formula & space group & method & result \\
\hline
LuSbSe3 & C2/c & r²SCAN+rVV10 & unit-cell volume 1163 Å³; number of atoms in the cell 40; volume per atom 29.07 Å³ \\
VCrGe2O8 & Imm2 & MACE-MPA-0 (machine-learned potential) & unit cell volume (24 atoms) 241.4 Å³ \\
perovskite SnSrO$_{3}$ & Pnma & r²SCAN+rVV10 & unit-cell volume (20 atoms) 263.2 Å³; volume per atom 13.16 Å³ \\
GeHf$_{3}$O$_{8}$ & C2 & DFT-PBE & unit cell volume (24 atoms) 674.6 Å³ \\
Mg6ScZr5N12 & P2/c & DFT-r2SCAN & unit-cell volume (Z = 2) 545.8 Å³ \\
KPbF3 & Pm-3m & TPSS & cell volume 112.4 Å³; number of formula units Z 1 \\
Mo$_{3}$W$_{2}$ & C2/m & PET-MAD-S 1.6 (machine-learned potential) & cell volume V 158.8 Å³; number of formula units Z 2 \\
RuW$_{2}$TiN$_{4}$ & P$\bar{3}$m1 & DFT-r2SCAN & volume of the conventional unit cell 79.66 Å³; number of atoms in the cell 8 \\
Bi$_{2}$YLi$_{3}$ & P$\bar{3}$m1 & PET-OMAD-S (machine-learned potential) & volume of the unit cell 131.8 Å³; number of formula units Z 1; volume per atom 21.96 Å³ \\
SnO & P63mc & r²SCAN+rVV10 & volume of the conventional unit cell (8 atoms) 150.5 Å³; volume per atom 18.82 Å³ \\
Ti2C & Fd-3m & DFT-r2SCAN & unit cell volume (48 atoms) 642.3 Å³ \\
Ir$_{2}$CaO$_{6}$ & P$\bar{3}$1m & DFT-r2SCAN & unit cell volume 115.8 Å³; number of atoms in the cell 9; volume per atom 12.87 Å³ \\
Fe$_{3}$TiScSi & P6$_{3}$mc & DFT-r2SCAN & unit cell volume (Z = 2) 163.4 Å³ \\
LaPtGe3 & I4mm & DFT-PBEsol & unit cell volume (Z = 2) 198.6 Å³ \\
SnZnN$_{2}$ & P$\bar{6}$m2 & rVV10 & volume of the conventional unit cell 63.21 Å³; number of atoms in the cell 4 \\
AuLi$_{2}$Ge & F$\bar{4}$3m & LAK & conventional cell volume (16 atoms) 243.1 Å³ \\
cubic diamond (C) & - & PET-MAD-S 1.6 (machine-learned potential) & volume of the conventional unit cell 44.98 Å³; number of atoms in the cell 8; volume per atom 5.623 Å³ \\
NiMnZr$_{12}$Te$_{4}$ & P$\bar{6}$2m & DFT-PBE & cell volume V (18 atoms) 383.9 Å³ \\
AlMg$_{2}$SbN$_{4}$ & Pmn2$_{1}$ & DFT-HSE06 & conventional cell volume 199.7 Å³; number of atoms in the cell 16 \\
Zn$_{3}$Li$_{2}$O$_{4}$ & Pmm2 & DFT-HSE06 & unit cell volume 99.00 Å³; number of atoms in the cell 9; volume per atom 11.00 Å³ \\
AuSI & P-1 & optB88-vdW & cell volume (6 atoms) 177.5 Å³ \\
CrK$_{2}$Se$_{3}$ & C2/c & r²SCAN+rVV10 & unit cell volume 676.6 Å³; number of formula units Z 4 \\
NiRuGe$_{2}$ & P2$_{1}$ & DFT-PBE & unit cell volume (Z = 2) 110.3 Å³; volume per atom 13.79 Å³ \\
KCaLu(CN2)F4 & Pnma & DFT-r2SCAN & cell volume (Z = 4) 673.2 Å³ \\
Sn$_{2}$TiSr$_{3}$O$_{9}$ & P$\bar{3}$m1 & SevenNet-l3i5 (machine-learned potential) & unit cell volume (Z = 1) 200.1 Å³ \\
PtMg & R$\bar{3}$m & DFT-PBEsol & cell volume (hexagonal axes) 95.23 Å³; number of formula units Z 3; volume per atom 15.87 Å³ \\
orthorhombic AgCa$_{2}$GaRh & #44 & DFT-r2SCAN & unit cell volume (Z = 2) 220.3 Å³ \\
Sn$_{2}$NiRuTa$_{2}$ & I$\bar{4}$2d & DFT-PBEsol & unit cell volume 440.5 Å³; number of atoms in the cell 24 \\
AcAl2Ge2 & I4/mmm & DFT-r2SCAN & cell volume V (10 atoms) 220.4 Å³ \\
Ni5ZnIn2N2 & I4/mmm & revTPSS & cell volume 234.6 Å³; number of formula units Z 2; volume per atom 11.73 Å³ \\
Ni$_{3}$Ta & P4/mmm & DFT-r2SCAN & conventional cell volume (Z = 3) 144.4 Å³ \\
Fe$_{2}$Ca$_{7}$O$_{10}$ & R$\bar{3}$m & r²SCAN+U & unit-cell volume (hexagonal axes, Z = 3) 758.1 Å³ \\